Computed values

2H-MoS2 (P63/mmc) by r2SCAN+rVV10 -> shear modulus 33.1 GPa, Young's modulus 82.7 GPa, Poisson ratio 0.25, density 4.86 g/cm³, hydrostatic bulk modulus 34.8 GPa, universal anisotropy index 9.1 [experiment: Young's modulus = 200 GPa (bulk, approximate), density = 5.06 g/cm³ (hexagonal, molybdenite, 288 K), bulk modulus = 53.4 GPa]
V4Al3 (I4/mmm) by r2SCAN -> shear modulus 97.3 GPa, Young's modulus 241 GPa, Poisson ratio 0.24, density 4.76 g/cm³, hydrostatic bulk modulus 152 GPa, universal anisotropy index 0.46